We ran r²SCAN on Sc6Mg5In (space group Cmmm) and found that its formation energy per atom is -0.1 eV per atom.
When AgAl(SeO4)2 (space group C2/m) is calculated with r²SCAN, the modulus of elasticity in shear is 29.2 GPa, the E is 73.8 GPa, the Poisson's ratio σ is 0.26, the theoretical density is 4.49 g/cm3, the K is 36.2 GPa and the AU is 3.3.
We ran r2SCAN+rVV10 on RbGdHgSe3 (space group Cmcm) and found that its 4p orbital population per Rb atom (occupied states) is 6.0, its occupied Rb 4p band center relative to the valence band maximum is -10.59 eV, its 5d orbital population per Gd atom (occupied states) is 1.9, its 4f orbital population per Gd atom (occupied states) is 7.1, its occupied Gd 4f band center relative to the valence band maximum is -4.61 eV and its 5d orbital population per Hg atom (occupied states) is 9.9.
When the amorphous ZrO2/crystalline Ru3Ni interface, with 2 interfacial O atoms per nm² is calculated with r²SCAN (remark: a learned potential made the glass), the work function of the separated electrode is 5.551 eV.